formula  space group  functional  result
Ga3Al2N2P3  Cm, monoclinic  DFT-r2SCAN  volume of the unit cell 321.1 Å³; number of atoms in the cell 20
cubic strontium titanate  -  DFT-PBEsol  conventional cell volume 59.13 Å³; number of atoms in the cell 5
BaCa2PbO  P4/mmm, tetragonal  DFT-PBE  cell volume (Z = 1) 136.6 Å³; volume per atom 27.33 Å³
Er6PdCl10  P-1, triclinic  r2SCAN+rVV10  conventional cell volume 448.0 Å³; number of formula units Z 1
t-sodium thiophosphate  -  DFT-r2SCAN  unit-cell volume (16 atoms) 341.1 Å³
Ag2PbMnCl6  R-3, rhombohedral  DFT-PBEsol  conventional cell volume (hexagonal axes) 750.1 Å³; number of atoms in the cell 30
MnCo5Ga6  Immm, orthorhombic  DFT-r2SCAN  unit-cell volume (Z = 2) 289.2 Å³
ZrPd2Pt  Cmcm  DFT-r2SCAN  conventional cell volume 514.9 Å³; number of formula units Z 8
Mo8NbW  P-1, triclinic  PET-OMat-S (machine-learned potential)  conventional cell volume 160.5 Å³; number of formula units Z 1
LiMnSi2O6  C2/c  PBE+U  unit cell volume (Z = 4) 438.0 Å³
La3GaAl4O12  Cm, monoclinic  DFT-HSE06  cell volume (Z = 2) 531.8 Å³
CoCl2  P-3m1  r2SCAN+rVV10  volume of the unit cell 61.17 Å³; number of formula units Z 1
Nb2O3F3  I2_13, cubic  DFT-r2SCAN  volume of the conventional unit cell (32 atoms) 499.5 Å³
calcium metavanadate  C2/m, monoclinic  DFT-r2SCAN  unit cell volume 254.9 Å³; number of formula units Z 2
YPd2Pt  P4/mmm, tetragonal  DFT-r2SCAN  unit-cell volume (4 atoms) 68.72 Å³
GdSc2B6  P6/mmm, hexagonal  DFT-r2SCAN  cell volume V (Z = 1) 98.19 Å³; volume per atom 10.91 Å³